First-principles data

DFT-r2SCAN gives MgCa₂ [I4/mmm] an elastic constant (C11) of 35.5 GPa, an elastic constant (C12) of 13.2 GPa, an elastic constant (C13) of 20.0 GPa, an elastic constant (C33) of 28.4 GPa, an elastic constant (C44) of 23.2 GPa and an elastic constant (C66) of 19.0 GPa.

DFT-r2SCAN predicts that Al₄Si [I4/m] has an elastic constant (C11) of 124 GPa, an elastic constant (C12) of 61.5 GPa, an elastic constant (C13) of 85.7 GPa, an elastic constant (C33) of 110 GPa, an elastic constant (C44) of 37.2 GPa and an elastic constant (C66) of 35.2 GPa.

DFT-r2SCAN predicts that BaNi2P4 [Fddd] has a plasma frequency of 2.64 eV, a rms Fermi velocity of 3.61 ×10⁵ m/s, a resistivity times mean free path of 27.2 ×10⁻¹⁶ Ω m², a lowest plasma frequency of 2.30 eV, a highest plasma frequency of 2.99 eV and a resistivity times mean free path along best axis of 20.6 ×10⁻¹⁶ Ω m².

DFT-PBEsol predicts that SrHOI [P6₃mc] (at 1.5 gigapascals) has a volume of 21.0 Å³/atom.

rev-vdW-DF2 gives WHf₃Se₅Te₃ [P3m1] a density of states within about 0.4 eV of the Fermi level of 0.311 states/eV per atom.

GW (G0W0 from r2SCAN+U) gives Ti₆Ba₂O₁₃ [C2/m] a quasiparticle weight at valence top of 0.63 and a quasiparticle weight at conduction bottom of 0.68.

DFT-r2SCAN predicts that IrTiGe [Pnma] has a permittivity at 633 nm (ε1) of 6.2 and a permittivity at 633 nm (ε2) of 23.

DFT-HSE06 gives W₂CrSe₄S₂ [Pc] a computed band gap of 0.00 eV.

DFT-r2SCAN predicts that BeMn3Te4 [P3m1] (remark: not the ground state) has a density of 4.751 g/cm³, a mean distance to the nearest neighbour of 2.645 Å, a lattice constant a of 4.348 Å, a lattice constant c of 14.60 Å and a mean distance from the Mn site to its 4 nearest neighbours of 2.730 Å.

DFT-r2SCAN predicts that Sn₄Pt₂Rh [C2/m] has a states at Fermi level with spin-orbit coupling of 0.32 per eV per atom.

DFT-r2SCAN gives V4CrFe [P4/mmm] a log moment slope with log volume of 8.16 and a hydrostatic bulk modulus of 138 GPa.

DFT-r2SCAN gives In₉Sr₃Ge₂ [Immm] a formation energy of -0.36 eV/atom.

r2SCAN-L gives Pt₄Co [I4/mmm] a volume of 14.8 Å³/atom.

DFT-r2SCAN gives Al₂Pt₆Ni [Fmmm] a largest spin moment within a sphere of 0.70 μB.

HSE06+BSE predicts that indium orthovanadate [Cmcm] has a binding energy of the lowest direct exciton of 1.076 eV, an energy of the lowest bright exciton of 3.705 eV and a refractive index at 589 nm with excitons of 2.097.

DFT-r2SCAN predicts that CrV3Se6 [R3] has a formation energy of -0.91 eV/atom.